compound	space group	method	remark	result
Co2AgCuAl6	P3m1	PET-MAD-S 1.6 (machine-learned potential)	-	unit-cell volume (10 atoms) 146.3 Å³
D022 niobium trialuminide	-	MS2	-	unit-cell volume (8 atoms) 126.2 Å³; volume per atom 15.78 Å³
tetragonal Sr3HfMoO7 (strontium hafnium molybdenum oxide)	#107	MACE-MPA-0 (machine-learned potential)	-	unit-cell volume (Z = 2) 351.4 Å³; volume per atom 14.64 Å³
BaHSeBr	Cmc21	DFT (PBEsol)	-	unit-cell volume (16 atoms) 467.0 Å³
rhombohedral Ti3C2 (titanium carbide)	#167	r²SCAN+SOC	-	unit-cell volume (hexagonal axes) 358.5 Å³; number of atoms in the cell 30; volume per atom 11.95 Å³
tetragonal YTaGa intermetallic	#129	hybrid DFT (HSE06)	-	unit-cell volume (Z = 2) 131.2 Å³
Hf2O	P-3m1	vdW-DF-cx	-	unit-cell volume 45.60 Å³; number of formula units Z 1
KCdClBr2	P21/m	MACE-MPA-0 (machine-learned potential)	doubtful: it relaxed to a cell whose proportions differ from the given one's by over 8%	unit-cell volume 339.6 Å³; number of formula units Z 2; volume per atom 33.96 Å³
rhombohedral TlAgO2 (thallium silver oxide)	#166	DFT (r2SCAN)	-	unit-cell volume (hexagonal axes) 195.2 Å³; number of atoms in the cell 12
cubic Sc6Al2O (scandium aluminum oxide)	#225	SevenNet-0 (machine-learned potential)	-	unit-cell volume 669.9 Å³; number of formula units Z 4
trigonal TlTaCl6 (thallium tantalum chloride)	#149	DFT (PBE)	-	unit-cell volume (Z = 1) 337.1 Å³
monoclinic Na3V2FeO6 (sodium vanadium iron oxide)	#12	PBE+U	-	unit-cell volume (Z = 2) 264.7 Å³
RhCo5Ni	R3m	DFT (PBEsol)	-	unit-cell volume (hexagonal axes, 21 atoms) 231.8 Å³; volume per atom 11.04 Å³
cubic perovskite cesium lead bromide	-	vdW-DF-C09	-	unit-cell volume (5 atoms) 197.4 Å³
cubic Ca3PbN (calcium lead nitride)	#221	DFT (r2SCAN)	-	unit-cell volume (5 atoms) 118.0 Å³; volume per atom 23.59 Å³
tetragonal HfMoWO9 (hafnium molybdenum tungsten oxide)	#99	DFT (PBEsol)	-	unit-cell volume 176.3 Å³; number of formula units Z 1
rhombohedral SnGeSc2S5	#160	optB88-vdW	-	unit-cell volume (hexagonal axes, Z = 3) 621.3 Å³
BiFeO3	Pc	r²SCAN+U	-	unit-cell volume (Z = 2) 135.7 Å³
hexagonal BaAg2Al intermetallic	#194	MACE-MPA-0 (machine-learned potential)	-	unit-cell volume (Z = 2) 217.2 Å³
monoclinic Sn2SiGe2	#8	PET-OMAD-S (machine-learned potential)	-	unit-cell volume (20 atoms) 529.2 Å³; volume per atom 26.46 Å³
orthorhombic Zr3TiS8 (zirconium titanium sulfide)	#65	hybrid DFT (HSE06)	-	unit-cell volume 532.0 Å³; number of formula units Z 2; volume per atom 22.17 Å³
hexagonal Sr(N3)F	#187	PBE0	-	unit-cell volume 85.30 Å³; number of atoms in the cell 5
rhombohedral SrBiO3 (strontium bismuth oxide)	#148	BEEF-vdW	-	unit-cell volume (hexagonal axes) 493.3 Å³; number of formula units Z 6; volume per atom 16.44 Å³
tetragonal CrCo2NiN (chromium cobalt nickel nitride)	#123	DFT (r2SCAN)	doubtful	unit-cell volume 52.53 Å³; number of formula units Z 1
In3AlAs2Bi2	Cm	PET-OMat-S (machine-learned potential)	-	unit-cell volume 525.6 Å³; number of formula units Z 2
trigonal CdHgZn6S8 (cadmium mercury zinc sulfide)	#156	DFT (r2SCAN)	-	unit-cell volume 335.6 Å³; number of formula units Z 1
tetragonal Li2Al2SiGe	#115	PET-OMAD-S (machine-learned potential)	-	unit-cell volume 104.0 Å³; number of formula units Z 1; volume per atom 17.33 Å³
monoclinic Sr2Mg2Zn3 intermetallic	#12	DFT (r2SCAN)	-	unit-cell volume 353.6 Å³; number of formula units Z 2
tetragonal NbPtSi2 (niobium platinum silicide)	#129	DFT (PBEsol)	-	unit-cell volume (8 atoms) 120.4 Å³; volume per atom 15.05 Å³
Cd2AsPSe6	R3	MACE-MPA-0+D3(BJ) (machine-learned potential)	-	unit-cell volume (hexagonal axes, 30 atoms) 755.8 Å³
monoclinic NiAlW2O8 (nickel aluminum tungsten oxide)	#3	r²SCAN+U	-	unit-cell volume 248.6 Å³; number of atoms in the cell 24
tetragonal EuBi2O4Br	#123	DFT (PBE)	-	unit-cell volume 146.8 Å³; number of atoms in the cell 8